First-principles data

Calculations on n-type carriers in B2 GaRh with HSE06 + SOC yield a Seebeck coefficient at 900 K and a carrier concentration of 1e+18 cm⁻³ of -9 μV/K, a Seebeck coefficient at 900 K and a carrier concentration of 1e+19 cm⁻³ of -9 μV/K, a Seebeck coefficient at 900 K and a carrier concentration of 1e+20 cm⁻³ of -9 μV/K and a Seebeck coefficient at 900 K and a carrier concentration of 1e+21 cm⁻³ of -10 μV/K. With DFT-r2SCAN, we obtain for Ta4Co7IrAl4 (space group Immm) (close pair) a density of states within about 0.4 eV of the Fermi energy of 0.202 states/eV per atom, a spin polarisation near the Fermi level of 98.39 %, a total magnetic moment per cell of 16 μ_B and a largest local spin magnetic moment μ_spin of 1.302 μ_B. Calculations on Ga3Al2N4P (space group R3m) (+2.4% uniaxial strain along [0001], other dimensions held) with DFT-r2SCAN yield an average nearest-neighbour interatomic distance of 1.981 Å, a shortest bond length from Ga to its first coordination sphere of 1.968 Å and a maximum distance from Ga to its first-shell neighbors of 1.998 Å. Calculations on monoclinic CrS2IO8 (space group C2/m) with r2SCAN+U yield a mean-field ordering temperature of 21 K and a paramagnetic Curie temperature θ_p of -24 K. Calculations on orthorhombic PF3 (space group Ama2) with DD-RSH-CAM yield a calculated direct gap E_g,dir of 11.20 eV. With DFT-r2SCAN, we obtain for tetragonal Ni3CoLa2Sb4 (space group P-4m2) a DOS at E_F with SOC of 0.32 per eV per atom. Calculations on monoclinic Gd3BiO3(001) on hexagonal WSe2(0001) with r2SCAN+rVV10 yield a separation work of 0.71 J/m^2 and a minimum interfacial distance of 2.99 Å. Calculations on B3 BeTe (ε_biax = +1.2% in the (110) plane) with DFT-r2SCAN yield a V/N of 23.1 Å³/atom. With DFT-r2SCAN, we obtain for tetragonal InAlCo4Fe2 (space group P4/nmm) a calculated VBM–CBM gap of 0.00 eV. Calculations on a disordered solid solution of Y0.533Al3.467C3 (space group R-3m) with DFT-HSE06 (remark: The cell didn't keep the structure that is given, since its atoms moved up to 1.5 Å from their sites, so its values are those of a distorted form) yield a calculated VBM–CBM gap of 1.97 eV. With DFT-r2SCAN, we obtain for monoclinic Zn2Ge3O8 (space group C2/m) a V_zz(Zn) of 1.84 ×10²¹ V/m², an asymmetry parameter of the electric field gradient at Zn of 0.55, an abs(C_Q) for Zn of 5.42 MHz and a highest Zn NQR frequency of 1.55 MHz. Calculations on IrCuAl6 (space group P4/mmm) with DFT-PBEsol (remark: without LO-TO splitting) yield a highest phonon wavenumber at q = 0 (without LO–TO splitting) of 372 cm-1. With DFT-r2SCAN, we obtain for tetragonal AlPdNb2 (space group P4/mmm) a resistivity–mean free path product along the worst axis of 15.6 ×10⁻¹⁶ Ω m². Calculations on cubic Mg3SbN (space group Pm-3m) with DFT-r2SCAN yield a modulus of elasticity in shear of 68.4 GPa, an elastic modulus (E) of 162 GPa, a Poisson ratio (ν) of 0.19, a ρ of 4.23 g/cc, a bulk modulus −V(∂P/∂V) of 86.2 GPa and a universal anisotropic index of 0.18. Calculations on orthorhombic TiULiSe4 (space group Imma) with DFT-HSE06 yield a calculated smallest direct gap of 1.31 eV. Calculations on a Se atom occupying a B lattice site (site 1 of 4) in orthorhombic NiFe5B6 (space group Amm2) (1 out of 18) with PBEsol+DMFT yield a largest long-lived d-shell local moment in the paramagnetic state of 0.575 μ_B and a largest unscreened (instantaneous) d-shell local moment of 1.777 μ_B.